Computed values

triclinic C2H8ClNOGe (P-1, No. 2) | r2SCAN+D3(BJ) | cell volume V (Z = 2) 307.3 Å³ | volume per atom 10.97 Å³
rhombohedral Ga7P5Sb2 (R3m, No. 160) | GGA-PBEsol | cell volume V (hexagonal axes, 42 atoms) 938.7 Å³ | volume per atom 22.35 Å³
orthorhombic WReSSe3 (Pmn21, No. 31) | r2SCAN+rVV10 | cell volume V 238.3 Å³ | number of atoms in the cell 12 | volume per atom 19.86 Å³
lacunar spinel Nb4GaS8 | r²SCAN | cell volume V 1008 Å³ | number of formula units Z 4
KNi3InS2 (R-3m) | r²SCAN | cell volume V (hexagonal axes, 21 atoms) 436.8 Å³ | volume per atom 20.80 Å³
IrO2 (P42/mnm) | GGA-PBE | cell volume V 65.22 Å³ | number of atoms in the cell 6 | volume per atom 10.87 Å³
Y2ScInO (P4/mmm) | MACE-MPA-0 (machine-learned potential) | cell volume V 105.0 Å³ | number of formula units Z 1 | volume per atom 21.00 Å³
WC-type TaN | PET-MAD-S 1.6 (machine-learned potential) | cell volume V 21.47 Å³ | number of formula units Z 1
Ag2CdZrSe2Te2 (Fmm2) | HSE | cell volume V (32 atoms) 996.4 Å³
tetragonal Co9PtNi2 (P4/mmm, No. 123) | PET-OMat-S (machine-learned potential) | cell volume V 135.4 Å³ | number of atoms in the cell 12
tetragonal Ti3Nb3C4N2 (P4mm, No. 99) | HISS | cell volume V (Z = 1) 123.0 Å³ | volume per atom 10.25 Å³
monoclinic Ti7IrSi8 (Pm, No. 6) | MACE-MPA-0 (machine-learned potential) | cell volume V 232.5 Å³ | number of atoms in the cell 16
rhombohedral LaScP2 (R-3m, No. 166) | WC | cell volume V (hexagonal axes) 266.4 Å³ | number of atoms in the cell 12 | volume per atom 22.20 Å³
triclinic ordered AgIn0.5Al0.5OSe (P1, No. 1) | r²SCAN | cell volume V 156.1 Å³ | number of atoms in the cell 8
monoclinic Cs2BaPb2Se4 (C2/m, No. 12) | r2SCAN+rVV10 | cell volume V (18 atoms) 669.6 Å³
Mg4ZnSSe4 (P1) | r²SCAN | cell volume V 247.2 Å³ | number of formula units Z 1